DFT results

According to r2SCAN, F6LiNa2Nb in P21/c, no. 14 has a magnetic moment of 0.20 μB/atom.
At the r2SCAN level, BaN5Ta2Y in P4/mmm, no. 123 shows a magnetic moment of 0.00 μB/atom.
According to PBE, Ni2Y in P6/mmm, no. 191 has a magnetic moment of 0.00 μB/atom.
At the PBE level, La5Tl3 in P63/mcm, no. 193 shows a magnetic moment of 0.00 μB/atom.
At the r2SCAN level, BLi2N2 in Immm, no. 71 shows a magnetic moment of 0.00 μB/atom.
According to PBE, CoSiTh in Immm, no. 71 has a magnetic moment of 0.00 μB/atom.
According to r2SCAN+rVV10, KEuCl3 in Cmcm (remark: the magnetic order is undecided) has a magnetic moment of 1.40 μB/atom.
At the PBE level, D03 Mg3Y in Fm-3m, no. 225 shows a magnetic moment of 0.00 μB/atom.
At the r2SCAN level, Pt2ZnGa in P4/mmm shows a magnetic moment of 0.00 μB/atom.
At the r2SCAN level, AlCu2GaNi4 in Pmm2, no. 25 shows a magnetic moment of 0.00 μB/atom.
At the r2SCAN level, Li2BaSe2 in I4/mmm shows a magnetic moment of 0.00 μB/atom.
At the r2SCAN+rVV10 level, anticotunnite Li2S shows a magnetic moment of 0.00 μB/atom.
According to r2SCAN+rVV10, CsTlF2 in C2/c has a magnetic moment of 0.00 μB/atom.
According to r2SCAN+rVV10, Cl6Cs2LiRh in P-3m1, no. 164 has a magnetic moment of 0.00 μB/atom.
At the r2SCAN+rVV10 level, Ba2O6TaTl in Fm-3m, no. 225 shows a magnetic moment of 0.00 μB/atom.
According to r2SCAN, Be2PN3 in Cc has a magnetic moment of 0.00 μB/atom.
At the r2SCAN level, Hg2Pb in P6222, no. 180 shows a magnetic moment of 0.00 μB/atom.
According to r2SCAN+rVV10, Mn2NTi in P4/nmm, no. 129 has a magnetic moment of 0.06 μB/atom.
At the PBEsol level, Sr2Pd2GeP in P-6m2 shows a magnetic moment of 0.00 μB/atom.
According to r2SCAN, O4PY in I41/a, no. 88 has a magnetic moment of 0.00 μB/atom.
According to PBE, MgS4SnSr in I-4, no. 82 has a magnetic moment of 0.00 μB/atom.
According to r2SCAN, HfO4Ra2 in I4/mmm, no. 139 has a magnetic moment of 0.00 μB/atom.
According to r2SCAN+U, Cr9Li5Mo2O19 in P1, no. 1 has a magnetic moment of 0.00 μB/atom.
According to PBE, HgNa2S4Sn in Pmn21, no. 31 has a magnetic moment of 0.00 μB/atom.